Calculated properties

Pnma MoGe2(001) on I4/mmm Ca4Sb2O(001) by r²SCAN+rVV10 with HSE06 band edges (remark: this method failed a lab check: a barrier's change between two metals on one substrate) → n-type SBH 1.04 eV, p-type SBH 0.33 eV
Li<sub>3</sub>InAl<sub>2</sub>Se<sub>6</sub> in I-4, No. 82 by PET-MAD-S 1.6 (machine-learned potential) → E<sub>f</sub> -1.20 eV per atom
HfNb<sub>4</sub>Sb<sub>4</sub> in I4/m, No. 87 by r2SCAN meta-GGA → electric field gradient V<sub>zz</sub> at Hf -16.4 ×10²¹ V/m², asymmetry parameter of the electric field gradient at Hf 0.00, abs(C<sub>Q</sub>) for Hf 1335 MHz, Hf NQR frequency ν<sub>NQR</sub> (highest line) 286 MHz, electric field gradient V<sub>zz</sub> at Nb -4.47 ×10²¹ V/m², asymmetry parameter of the electric field gradient at Nb 0.42
Ca<sub>2</sub>BiF (100) surface in P4/nmm, No. 129, 11.6 Å thick by SCAN+rVV10 (remark: doubtful: it includes the strain energy of another functional's geometry) → surface energy 0.78 J m-2